Computed values

formula & symmetry & functional & result \\
\hline
ordered Ga$_{0.8}$Al$_{0.2}$As & I$\bar{4}$, #82 & DFT-PBEsol & unit cell volume (20 atoms) 454.0 Å³; volume per atom 22.70 Å³ \\
In$_7$Nb & Im$\bar{3}$m, #229 & DFT-PBE & cell volume 386.8 Å³; number of formula units Z 2; volume per atom 24.18 Å³ \\
scheelite-type erbium vanadate & - & r2SCAN+rVV10 & unit cell volume 273.1 Å³; number of formula units Z 4 \\
Ag$_2$Bi$_2$K$_3$Rb & Pm, #6 & DFT (LDA) & unit cell volume 264.5 Å³; number of formula units Z 1 \\
Li2NiP & P63/mmc & DFT-PBE & conventional cell volume 103.5 Å³; number of formula units Z 2 \\
CSiTiV & P$\bar{3}$m1, #164 & DFT-PBEsol & volume of the unit cell (8 atoms) 94.26 Å³ \\
Rh2NiAl4 & R-3m & SevenNet-l3i5 (machine-learned potential) & unit-cell volume (hexagonal axes) 304.5 Å³; number of formula units Z 3 \\
GeN$_2$Zn$_2$ & P3m1, #156 & DFT-r2SCAN & conventional cell volume 67.20 Å³; number of formula units Z 1 \\